crystal & space group & functional & result \\
\hline
Ti5Ta4Nb2 & P-1, triclinic & r2SCAN meta-GGA & abs(m_spin) on Ti (SOC) 0.50 μB; net spin magnetic moment including spin–orbit interaction 0.49 μB per formula unit \\
Sc6NiIr5 & Cmmm & r2SCAN meta-GGA & abs(m_spin) on Ni (SOC) 0.32 μB \\
UPuNiPt & F-43m & r2SCAN meta-GGA & abs(m_spin) on U (SOC) 1.26 μB; abs(m_spin) on Pu (SOC) 4.44 μB \\
K3NpPu2O9 & Cm, monoclinic & r²SCAN+U & abs(m_spin) on Np (SOC) 1.02 μB \\
GdThPd2 & Amm2, orthorhombic & r2SCAN meta-GGA & abs(m_spin) on Gd (SOC) 7.11 μB; net spin magnetic moment including spin–orbit interaction 7.46 μB per formula unit \\
Cs3Ba2PuO6 & C2/m, monoclinic & r²SCAN+U & abs(m_spin) on Pu (SOC) 2.65 μB; net spin magnetic moment including spin–orbit interaction 2.84 μB per formula unit \\
FePd3Pt2 & Cmmm, orthorhombic & r2SCAN meta-GGA & abs(m_spin) on Fe (SOC) 3.56 μB; abs(m_spin) on Pd (SOC) 0.25 μB; abs(m_spin) on Pt (SOC) 0.32 μB; net spin magnetic moment including spin–orbit interaction 4.79 μB per formula unit \\
BiMnIn2S6 & P-1, triclinic & r2SCAN meta-GGA & abs(m_spin) on Mn (SOC) 3.70 μB \\
Tl2CrCl5 & P4/mmm, tetragonal & r²SCAN+U+rVV10 & abs(m_spin) on Cr (SOC) 2.71 μB \\
LaCrSb3 & Pbcm, orthorhombic & r²SCAN+rVV10 & abs(m_spin) on Cr (SOC) 3.18 μB \\
V3W6Cr2 & C2/m, monoclinic & r2SCAN meta-GGA & abs(m_spin) on Cr (SOC) 1.95 μB \\
Cs3TlCo2F8 & P-3m1, trigonal & r²SCAN+U & abs(m_spin) on Co (SOC) 2.49 μB \\
Hf2Cr3Fe & C2/m & r2SCAN meta-GGA & abs(m_spin) on Hf (SOC) 0.27 μB; abs(m_spin) on Fe (SOC) 2.19 μB; net spin magnetic moment including spin–orbit interaction 2.61 μB per formula unit \\
CrRh2Te4 & C2/m, monoclinic & r2SCAN meta-GGA & abs(m_spin) on Cr (SOC) 3.55 μB; abs(m_spin) on Rh (SOC) 0.16 μB \\
CsSrPuCl6 & P-31c, trigonal & r²SCAN+U & abs(m_spin) on Pu (SOC) 4.56 μB; net spin magnetic moment including spin–orbit interaction 4.86 μB per formula unit \\